First-principles data

At the SCAN level, Ta₄Ge₃C [No. 215] shows a unit cell volume of 166.0 Å³, a number of atoms in the cell of 8 and a volume per atom of 20.75 Å³.

At the PET-OMat-S (machine-learned potential) level, PbWF₆ [No. 148] (remark: doubtful: it relaxed to a cell whose proportions differ from the given one's by over 8%) shows a conventional cell volume (hexagonal axes, Z = 3) of 505.1 Å³ and a volume per atom of 21.05 Å³.

According to r2SCAN, AuAgSn4 [I-4m2] has a conventional cell volume (12 atoms) of 291.1 Å³ and a volume per atom of 24.26 Å³.

According to r2SCAN, TiCuIn [No. 63] has a volume of the conventional unit cell of 196.6 Å³ and a number of atoms in the cell of 12.

At the r2SCAN+rVV10 level, CrGaSe₃ [No. 11] shows a unit-cell volume (Z = 2) of 234.8 Å³.

According to r2SCAN+rVV10, BiIn₂S₄ [No. 126] has a unit cell volume (28 atoms) of 755.4 Å³.

According to r2SCAN, Nb₉Mo₇ [No. 221] has a unit cell volume of 269.3 Å³, a number of atoms in the cell of 16 and a volume per atom of 16.83 Å³.

According to r2SCAN, TaAu5 [Amm2] has a cell volume V of 207.9 Å³ and a number of atoms in the cell of 12.

At the r2SCAN+U level, Sr₂TiF₇ [No. 14] shows a cell volume V (Z = 4) of 536.0 Å³.

At the r2SCAN level, Mn₉Si₂B₈ [No. 71] shows a unit-cell volume of 332.9 Å³ and a number of formula units Z of 2.

At the rev-vdW-DF2 level, RbNbOI₄ [No. 5] shows a cell volume V (14 atoms) of 471.2 Å³.

At the r2SCAN level, Ti2SiN4 [R-3] shows a volume of the conventional unit cell (hexagonal axes) of 1581 Å³ and a number of atoms in the cell of 126.